Calculations on monoclinic niobium tin oxide Nb3SnO8 in #3 with DFT (r2SCAN) yield a unit cell volume of 153.5 Å³ and a number of formula units Z of 1.
With DFT (r2SCAN), we obtain for Zn3MoO6 in P2 a cell volume V of 919.2 Å³ and a number of formula units Z of 8.